DFT results

When YCuCoP2 (I-4m2) is calculated with MACE-MPA-0 (machine-learned potential), the unit cell volume (Z = 2) is 144.5 Å³.
We ran GGA-PBEsol on TaFe4Cd (F-43m) and found that its unit cell volume is 306.7 Å³ and its number of atoms in the cell is 24.